DFT results

1. GeO (germanium monoxide) (No. 57): r2SCAN+rVV10 Ge 4s orbital occupancy per atom 1.5, barycentre of the filled part of the Ge 4s band referenced to the valence band edge E_v -5.25 eV, Ge 4p orbital occupancy per atom 1.3, barycentre of the filled part of the Ge 4p band referenced to the valence band edge E_v -3.54 eV, O 2p orbital occupancy per atom 4.9, barycentre of the filled part of the O 2p band referenced to the valence band edge E_v -4.44 eV